Calculated properties

r2SCAN predicts that Cu1 La1 S1 Te1 [P2₁/c] has a vibrational entropy (50 K) of 21.2 J/(mol K), a vibrational entropy (100 K) of 60.4 J/(mol K), a vibrational entropy (200 K) of 117.2 J/(mol K), a vibrational entropy (298 K) of 154.4 J/(mol K), a vibrational entropy (600 K) of 222.8 J/(mol K) and a vibrational entropy (1000 K) of 273.2 J/(mol K). r2SCAN gives pentlandite-type Co₈RuS₈ a vibrational entropy (50 K) of 15 J/(mol K), a vibrational entropy (100 K) of 76 J/(mol K), a vibrational entropy (200 K) of 236 J/(mol K), a vibrational entropy (298 K) of 369 J/(mol K), a vibrational entropy (600 K) of 641 J/(mol K) and a vibrational entropy (1000 K) of 852 J/(mol K). r2SCAN predicts that O12 Sc4 Ti3 [P1] has a vibrational entropy (50 K) of 11 J/(mol K), a vibrational entropy (100 K) of 57 J/(mol K), a vibrational entropy (200 K) of 186 J/(mol K), a vibrational entropy (298 K) of 312 J/(mol K), a vibrational entropy (600 K) of 591 J/(mol K) and a vibrational entropy (1000 K) of 821 J/(mol K). r2SCAN+rVV10 gives ordered Mg₀.₅Hg₀.₂₅Cd₀.₂₅Se [I4̄2m] a vibrational entropy (50 K) of 15.2 J/(mol K), a vibrational entropy (100 K) of 33.4 J/(mol K), a vibrational entropy (200 K) of 60.6 J/(mol K), a vibrational entropy (298 K) of 78.8 J/(mol K), a vibrational entropy (600 K) of 112.6 J/(mol K) and a vibrational entropy (1000 K) of 137.8 J/(mol K). r2SCAN gives Cr2 Ni1 S4 [C2/m] a vibrational entropy (50 K) of 8.4 J/(mol K), a vibrational entropy (100 K) of 39.9 J/(mol K), a vibrational entropy (200 K) of 113.4 J/(mol K), a vibrational entropy (298 K) of 171.5 J/(mol K), a vibrational entropy (600 K) of 285.6 J/(mol K) and a vibrational entropy (1000 K) of 373.1 J/(mol K). r2SCAN predicts that In5 La3 O12 [Ia3̄d] has a vibrational entropy (50 K) of 38 J/(mol K), a vibrational entropy (100 K) of 134 J/(mol K), a vibrational entropy (200 K) of 322 J/(mol K), a vibrational entropy (298 K) of 472 J/(mol K), a vibrational entropy (600 K) of 784 J/(mol K) and a vibrational entropy (1000 K) of 1030 J/(mol K). r2SCAN predicts that Mn6FeCo [P4/mmm] has a vibrational entropy (50 K) of 10.4 J/(mol K), a vibrational entropy (100 K) of 56.8 J/(mol K), a vibrational entropy (200 K) of 154.4 J/(mol K), a vibrational entropy (298 K) of 225.6 J/(mol K), a vibrational entropy (600 K) of 359.2 J/(mol K) and a vibrational entropy (1000 K) of 460.0 J/(mol K). r2SCAN gives Ga1 Hf5 Sb3 [P6₃/mcm] a vibrational entropy (50 K) of 41.4 J/(mol K), a vibrational entropy (100 K) of 129.6 J/(mol K), a vibrational entropy (200 K) of 261.0 J/(mol K), a vibrational entropy (298 K) of 345.6 J/(mol K), a vibrational entropy (600 K) of 498.6 J/(mol K) and a vibrational entropy (1000 K) of 612.9 J/(mol K). r2SCAN+U predicts that CoPO4 [Pna21] has a vibrational entropy (50 K) of 15.0 J/(mol K), a vibrational entropy (100 K) of 37.2 J/(mol K), a vibrational entropy (200 K) of 79.2 J/(mol K), a vibrational entropy (298 K) of 114.0 J/(mol K), a vibrational entropy (600 K) of 194.4 J/(mol K) and a vibrational entropy (1000 K) of 264.0 J/(mol K). r2SCAN+U gives Ba1 C1 F2 Mn1 O3 [P6₃/m] a vibrational entropy (50 K) of 19.2 J/(mol K), a vibrational entropy (100 K) of 62.4 J/(mol K), a vibrational entropy (200 K) of 137.6 J/(mol K), a vibrational entropy (298 K) of 193.6 J/(mol K), a vibrational entropy (600 K) of 307.2 J/(mol K) and a vibrational entropy (1000 K) of 400.8 J/(mol K). r2SCAN+U gives Co1 Mg14 O16 V1 [Pmmm] a vibrational entropy (50 K) of 6 J/(mol K), a vibrational entropy (100 K) of 48 J/(mol K), a vibrational entropy (200 K) of 243 J/(mol K), a vibrational entropy (298 K) of 451 J/(mol K), a vibrational entropy (600 K) of 925 J/(mol K) and a vibrational entropy (1000 K) of 1315 J/(mol K). r2SCAN gives Ge2 Li4 N6 Sr3 [C2/m] a vibrational entropy (50 K) of 22 J/(mol K), a vibrational entropy (100 K) of 80 J/(mol K), a vibrational entropy (200 K) of 200 J/(mol K), a vibrational entropy (298 K) of 303 J/(mol K), a vibrational entropy (600 K) of 528 J/(mol K) and a vibrational entropy (1000 K) of 711 J/(mol K). r2SCAN gives Ca1 Mg3 O12 Si4 [C2] a vibrational entropy (50 K) of 8 J/(mol K), a vibrational entropy (100 K) of 48 J/(mol K), a vibrational entropy (200 K) of 164 J/(mol K), a vibrational entropy (298 K) of 278 J/(mol K), a vibrational entropy (600 K) of 548 J/(mol K) and a vibrational entropy (1000 K) of 780 J/(mol K). r2SCAN+U gives Sr4CrTaO8 [Cmmm] a vibrational entropy (50 K) of 24 J/(mol K), a vibrational entropy (100 K) of 90 J/(mol K), a vibrational entropy (200 K) of 223 J/(mol K), a vibrational entropy (298 K) of 328 J/(mol K), a vibrational entropy (600 K) of 545 J/(mol K) and a vibrational entropy (1000 K) of 717 J/(mol K). r2SCAN+rVV10 gives AgOF2 [C2] a vibrational entropy (50 K) of 21.2 J/(mol K), a vibrational entropy (100 K) of 50.4 J/(mol K), a vibrational entropy (200 K) of 96.8 J/(mol K), a vibrational entropy (298 K) of 129.6 J/(mol K), a vibrational entropy (600 K) of 193.2 J/(mol K) and a vibrational entropy (1000 K) of 242.4 J/(mol K). r2SCAN gives Ho2 O2 Se1 [P3̄m1] a vibrational entropy (50 K) of 11.0 J/(mol K), a vibrational entropy (100 K) of 40.0 J/(mol K), a vibrational entropy (200 K) of 93.5 J/(mol K), a vibrational entropy (298 K) of 133.5 J/(mol K), a vibrational entropy (600 K) of 213.5 J/(mol K) and a vibrational entropy (1000 K) of 276.0 J/(mol K). r2SCAN+U gives B4 La1 Mo3 O12 [R32] a vibrational entropy (50 K) of 22 J/(mol K), a vibrational entropy (100 K) of 80 J/(mol K), a vibrational entropy (200 K) of 210 J/(mol K), a vibrational entropy (298 K) of 322 J/(mol K), a vibrational entropy (600 K) of 582 J/(mol K) and a vibrational entropy (1000 K) of 812 J/(mol K). r2SCAN+rVV10 predicts that rhombohedral antimony triselenide (Sb2Se3) has a vibrational entropy (50 K) of 40.5 J/(mol K), a vibrational entropy (100 K) of 99.5 J/(mol K), a vibrational entropy (200 K) of 176.5 J/(mol K), a vibrational entropy (298 K) of 224.5 J/(mol K), a vibrational entropy (600 K) of 310.5 J/(mol K) and a vibrational entropy (1000 K) of 374.0 J/(mol K). When Sb2Se3 (Pnma) is measured, the standard entropy is 213 J/(mol K) (298.15 K, low-temperature calorimetry). r2SCAN+rVV10 gives B2 F8 Ge1 [C2] a vibrational entropy (50 K) of 30 J/(mol K), a vibrational entropy (100 K) of 82 J/(mol K), a vibrational entropy (200 K) of 172 J/(mol K), a vibrational entropy (298 K) of 241 J/(mol K), a vibrational entropy (600 K) of 394 J/(mol K) and a vibrational entropy (1000 K) of 524 J/(mol K). r2SCAN predicts that Ca₂SnO₄ (calcium orthostannate) [Pbam] has a vibrational entropy (50 K) of 4.9 J/(mol K), a vibrational entropy (100 K) of 25.9 J/(mol K), a vibrational entropy (200 K) of 81.2 J/(mol K), a vibrational entropy (298 K) of 131.6 J/(mol K), a vibrational entropy (600 K) of 238.7 J/(mol K) and a vibrational entropy (1000 K) of 324.8 J/(mol K). Experimentally, Ca2SnO4 (Pbam) has a standard entropy of 128.3 J/(mol K) (298 K). r2SCAN+rVV10 predicts that Be1 Hg2 Te3 [Cmc2₁] has a vibrational entropy (50 K) of 64.8 J/(mol K), a vibrational entropy (100 K) of 129.0 J/(mol K), a vibrational entropy (200 K) of 212.4 J/(mol K), a vibrational entropy (298 K) of 267.0 J/(mol K), a vibrational entropy (600 K) of 367.8 J/(mol K) and a vibrational entropy (1000 K) of 443.4 J/(mol K). r2SCAN+U gives F5 Li2 Mn1 [C2/c] a vibrational entropy (50 K) of 9.6 J/(mol K), a vibrational entropy (100 K) of 40.0 J/(mol K), a vibrational entropy (200 K) of 111.2 J/(mol K), a vibrational entropy (298 K) of 171.2 J/(mol K), a vibrational entropy (600 K) of 296.0 J/(mol K) and a vibrational entropy (1000 K) of 394.4 J/(mol K). r2SCAN gives AuGeP [C2] a vibrational entropy (50 K) of 10.8 J/(mol K), a vibrational entropy (100 K) of 31.2 J/(mol K), a vibrational entropy (200 K) of 66.6 J/(mol K), a vibrational entropy (298 K) of 92.1 J/(mol K), a vibrational entropy (600 K) of 141.6 J/(mol K) and a vibrational entropy (1000 K) of 179.1 J/(mol K). r2SCAN gives N2 Ra1 [C2/c] a vibrational entropy (50 K) of 12.9 J/(mol K), a vibrational entropy (100 K) of 32.4 J/(mol K), a vibrational entropy (200 K) of 64.8 J/(mol K), a vibrational entropy (298 K) of 88.2 J/(mol K), a vibrational entropy (600 K) of 133.5 J/(mol K) and a vibrational entropy (1000 K) of 169.5 J/(mol K). r2SCAN+U gives Co1 Mg1 O6 Te1 [P3̄1c] a vibrational entropy (50 K) of 5.4 J/(mol K), a vibrational entropy (100 K) of 24.3 J/(mol K), a vibrational entropy (200 K) of 80.1 J/(mol K), a vibrational entropy (298 K) of 135.0 J/(mol K), a vibrational entropy (600 K) of 263.7 J/(mol K) and a vibrational entropy (1000 K) of 371.7 J/(mol K). r2SCAN gives SrCu2(TeO3)2Cl2 [P21] a vibrational entropy (50 K) of 38 J/(mol K), a vibrational entropy (100 K) of 114 J/(mol K), a vibrational entropy (200 K) of 247 J/(mol K), a vibrational entropy (298 K) of 346 J/(mol K), a vibrational entropy (600 K) of 547 J/(mol K) and a vibrational entropy (1000 K) of 707 J/(mol K). r2SCAN predicts that SrTb2O4 [Pnma] has a vibrational entropy (50 K) of 14.0 J/(mol K), a vibrational entropy (100 K) of 48.3 J/(mol K), a vibrational entropy (200 K) of 117.6 J/(mol K), a vibrational entropy (298 K) of 172.2 J/(mol K), a vibrational entropy (600 K) of 283.5 J/(mol K) and a vibrational entropy (1000 K) of 370.3 J/(mol K). r2SCAN predicts that B4 La2 O9 [P1̄] has a vibrational entropy (50 K) of 10 J/(mol K), a vibrational entropy (100 K) of 44 J/(mol K), a vibrational entropy (200 K) of 123 J/(mol K), a vibrational entropy (298 K) of 198 J/(mol K), a vibrational entropy (600 K) of 386 J/(mol K) and a vibrational entropy (1000 K) of 555 J/(mol K). r2SCAN gives full-Heusler Co₂VGa a vibrational entropy (50 K) of 4.0 J/(mol K), a vibrational entropy (100 K) of 24.4 J/(mol K), a vibrational entropy (200 K) of 70.8 J/(mol K), a vibrational entropy (298 K) of 105.6 J/(mol K), a vibrational entropy (600 K) of 172.0 J/(mol K) and a vibrational entropy (1000 K) of 222.0 J/(mol K). r2SCAN gives Cr1 Mn3 S6 [R3̄] a vibrational entropy (50 K) of 20 J/(mol K), a vibrational entropy (100 K) of 79 J/(mol K), a vibrational entropy (200 K) of 198 J/(mol K), a vibrational entropy (298 K) of 285 J/(mol K), a vibrational entropy (600 K) of 451 J/(mol K) and a vibrational entropy (1000 K) of 577 J/(mol K). r2SCAN gives ordered Sr₀.₅Ca₀.₅CO₃ [Pmc2₁] a vibrational entropy (50 K) of 6.5 J/(mol K), a vibrational entropy (100 K) of 26.0 J/(mol K), a vibrational entropy (200 K) of 64.0 J/(mol K), a vibrational entropy (298 K) of 93.5 J/(mol K), a vibrational entropy (600 K) of 158.5 J/(mol K) and a vibrational entropy (1000 K) of 214.5 J/(mol K). r2SCAN gives monoclinic LiYO₂ a vibrational entropy (50 K) of 3.2 J/(mol K), a vibrational entropy (100 K) of 14.8 J/(mol K), a vibrational entropy (200 K) of 46.0 J/(mol K), a vibrational entropy (298 K) of 74.0 J/(mol K), a vibrational entropy (600 K) of 134.8 J/(mol K) and a vibrational entropy (1000 K) of 183.6 J/(mol K).